Simulation summary

Crystal, Symmetry, Case, Method, Remark, Result
Cs2MgBe2Se4, C2/m, -, r2SCAN+SOC, -, VB spin splitting 0.00 meV; spin-splitting parameter α of the valence band 0.00 eV Å; conduction-band spin splitting Δc 0.00 meV; conduction-band spin-splitting coefficient α 0.00 eV Å
CuAgZnIn, F-43m, -, HSE, without LO-TO splitting, maximum zone-center phonon frequency (no LO-TO splitting) 148 cm^-1
Ba2Mg3Pd2, C2/m, -, r²SCAN, -, shortest Mg–Pd bond length 2.77 angstrom; shortest Ba–Pd bond length 3.25 angstrom
HfNbFe3Rh, R3m, -, r²SCAN, -, theoretical energy band gap 0.00 eV
SrLaAsTe, R3m, -, r2SCAN+rVV10 shifted to the HSE06 gap, -, long-wavelength index of refraction 2.84; electronic part of the relative permittivity (εel) 8.09; refractive index at 589 nm 3.56; optical birefringence (λ → ∞) 0.092; Δn(589 nm) 0.018; lowest photon energy with direct absorption coefficient α_dir ≥ 1 μm⁻¹ 1.82 eV
GaAl2N3, I4/mmm, -2.4% biaxial strain in the (001) plane, r²SCAN, -, wavenumber of the lowest-lying optical phonon at the Brillouin zone centre (negative if imaginary) 224.0 cm^-1; average κL at room temperature 34.66 W m⁻¹ K⁻¹; κ_lat ⊥ c at room temperature 39.94 W m⁻¹ K⁻¹; mean κ_lat of the monoisotopic crystal at room temperature 34.98 W m⁻¹ K⁻¹
LaMnNiGe2, I-4m2, -, r²SCAN, -, shortest Mn–Ge bond length 2.47 angstrom; shortest Ni–Ge bond length 2.47 angstrom; shortest La–Ge bond length 3.25 angstrom
La2Rh2Zn, C2/c, -, r²SCAN, -, B0 86 GPa